Simulation summary

intermetallic Sc3HgGa2 (P4/mmm, tetragonal); DFT (PBEsol); min. optical phonon freq. at Γ (imag. as negative) 69.44 1/cm
TiNb3S6 (titanium niobium sulfide) (P6_322, hexagonal); HSE06 hybrid DFT; effective mass of holes mh along the highest-mass direction 0.24 mₑ; DOS effective mass m*_DOS (holes) 0.15 mₑ; NV (300 K) 1.5e+18 cm⁻³
Sr2Zn2Sb2O (P63/mmc), holes; HSE06 + SOC; Seebeck coefficient at 600 K and a carrier concentration of 1e+18 cm⁻³ 414 μV/K; Seebeck coefficient at 600 K and a carrier concentration of 1e+19 cm⁻³ 227 μV/K; Seebeck coefficient at 600 K and a carrier concentration of 1e+20 cm⁻³ 89 μV/K
SrCa3Hf4O12 (strontium calcium hafnium oxide) (Pm, monoclinic); r2SCAN meta-GGA; number of 5d electrons per hafnium atom in filled states 1.8; hafnium 5d band centre (filled states only, valence band top at zero) -2.67 eV; number of 2p electrons per oxygen atom in filled states 5.1; oxygen 2p band centre (filled states only, valence band top at zero) -1.61 eV
Amm2 KNbO3(010) on Pm-3m SrTiO3(100), fit 3; r2SCAN+rVV10 with HSE06 band edges; valence band discontinuity ΔEv (positive if higher in KNbO3) -1.28 eV; conduction band discontinuity ΔEc (positive if higher in KNbO3) -1.32 eV
LiSmGe (lithium samarium germanide) (P-62m, hexagonal), hole-type charge carriers; HSE06 hybrid DFT; highest power factor normalised by the relaxation time at 600 K 27 ×10¹⁰ W/(m K² s); highest power factor normalised by the relaxation time at 900 K 47 ×10¹⁰ W/(m K² s)
Tl2U3O8(TeO3)2 (P-1); r2SCAN meta-GGA; E above hull 0.0 meV atom⁻¹; cohesive energy 5.44 eV atom⁻¹; ρ 7.12 g/cm3; ΔEf with SOC -2.342 eV atom⁻¹
YCu6Ga6 (Immm); r2SCAN meta-GGA; intraband plasma frequency 5.56 eV; rms Fermi velocity ⟨v_F²⟩^(1/2) 8.90 ×10⁵ m/s; resistivity–mean free path product (ρλ) 14.5 ×10⁻¹⁶ Ω m²; ωp,min 5.16 eV; maximum Drude plasma frequency 6.19 eV; best-axis ρλ 11.6 ×10⁻¹⁶ Ω m²
half-Heusler RhScTe; r2SCAN meta-GGA (remark: signs depend on the cell's orientation); piezoelectric strain coefficient d14 -4.6 pC/N
Li4Ni3FeP4O16 (Pm, monoclinic); r2SCAN+U; mean atoms-in-molecules (AIM) basin volume for Li 3.0 Å³; mean atoms-in-molecules (AIM) basin volume for Ni 9.2 Å³; mean atoms-in-molecules (AIM) basin volume for Fe 9.8 Å³; mean atoms-in-molecules (AIM) basin volume for P 2.8 Å³; mean atoms-in-molecules (AIM) basin volume for O 13.6 Å³
Li5PS (P4/mmm); DFT (PBEsol); formation energy -0.9 eV atom⁻¹
intermetallic Ti3Fe2Ga (P4/mmm, tetragonal); r2SCAN meta-GGA; CIELAB lightness L* 78; CIELAB a* (+ red, − green) 2; b* 2; CIELAB chroma C* 3
MnTi4N5 (manganese titanium nitride) (I4/m, tetragonal); r2SCAN meta-GGA; slope of ln(magnetic moment) vs. ln(volume) 0.64; bulk modulus of elasticity 264 GPa
Cs2LiIrBr6 (cesium lithium iridium bromide) (P-3m1, trigonal); r2SCAN+rVV10; electron band mass 1.30 mₑ
LaPN2 (C2/c, monoclinic); r2SCAN meta-GGA; RMS atomic displacement (La, a axis, 298 K) 0.084 Å; rms vibrational amplitude of La in the b direction at 298 K 0.085 Å; rms displacement of La along c at 298 K 0.075 Å; RMS atomic displacement (P, a axis, 298 K) 0.095 Å; rms vibrational amplitude of P in the b direction at 298 K 0.087 Å; rms displacement of P along c at 298 K 0.108 Å
CsK2Cl3 (cesium potassium chloride) (P-3m1, trigonal), on the lattice of CsK2Br3; HSE06 hybrid DFT (remark: without LO-TO splitting); maximum zone-center phonon frequency (no LO-TO splitting) 147 1/cm
WTa2SeS5 (Cm, monoclinic); r2SCAN+rVV10; D(EF) with spin-orbit interaction 0.52 per eV per atom
Sc2Zr2BiSb (scandium zirconium bismuth antimonide) (I4mm, tetragonal); r2SCAN meta-GGA; g(EF) 1.06 per eV per atom
Cs2HgZn2H6 (cesium mercury zinc hydride) (P-1, triclinic); r2SCAN meta-GGA; electron effective mass me* at 4° to [011] 0.34 mₑ; electron effective mass me* at 21° to [01−1] 1.4 mₑ; electron mass in a direction 21° away from the perpendicular to the b–c plane 1.4 mₑ
Mg3Pt12Ge (magnesium platinum germanide) (P4/mmm, tetragonal); r2SCAN meta-GGA; mean atoms-in-molecules (AIM) basin volume for Mg 4.9 Å³; mean atoms-in-molecules (AIM) basin volume for Pt 18.0 Å³; mean atoms-in-molecules (AIM) basin volume for Ge 11.9 Å³
intermetallic HfZr2Rh3 (Immm, orthorhombic); r2SCAN meta-GGA; B0 178 GPa
intermetallic PdIn2 (Fm-3m, cubic); MS2; volume per atom 21 A^3/atom
cristobalite-type BPO4 (I-4, tetragonal), native O interstitial (O_{i}), in the growth that favours it most; r2SCAN with HSE06 band edges (remark: further charges may be stable); defect formation energy with EF halfway between the VBM and CBM 3.93 eV
intermetallic IrGa3 (Imm2, orthorhombic); r2SCAN meta-GGA; NN Ir–Ga separation 2.53 Å; shortest Ga–Ga distance 2.58 Å
Cs3Nd2ErSe6 (cesium neodymium erbium selenide) (C2/m, monoclinic); r2SCAN+rVV10; hole effective mass along the a axis 0.58 mₑ; mh* along b 0.59 mₑ; hole effective mass mh* normal to the (001) plane 3.8 mₑ
Ag2Ga2GeO6 (C2/m), at 9 GPa; HSE06 hybrid DFT; min. optical phonon freq. at Γ (imag. as negative) 39.68 1/cm
Mo2WS5Te (P3m1, trigonal), +1% biaxial strain in the (0001) plane; SevenNet-l3i5+D3(BJ) (machine-learned potential); strain energy 2.515 meV atom⁻¹; average of the two in-plane principal stresses (tension taken as positive) 2.171 GPa
HgB2C8As8 (P-3m1, trigonal); r2SCAN+D3(BJ); min. optical phonon freq. at Γ (imag. as negative) -31.61 1/cm
RuHg7Mg8Se8S7Cl (Cm, monoclinic); HSE06 hybrid DFT; calculated band gap 0.2 eV
ScCoAl (Cmcm), (021) surface; r2SCAN meta-GGA; surface energy per unit area 1.8 J m-2
FrCsPtH2 (I4mm), 3 + 3 superlattice; PET-MAD-S 1.6+D3(BJ) (machine-learned potential); formation energy -0.4 eV atom⁻¹
ordered Hg0.5Zn0.5S (Pmc2_1, orthorhombic); r2SCAN meta-GGA; electron DOS effective mass 0.12 mₑ; Nc at 300 K 1.1e+18 cm⁻³; energy separation to the next conduction band 1.15 eV; hole effective mass 0.70 mₑ; DOS effective mass m*_DOS (holes) 0.90 mₑ; NV (300 K) 2.1e+19 cm⁻³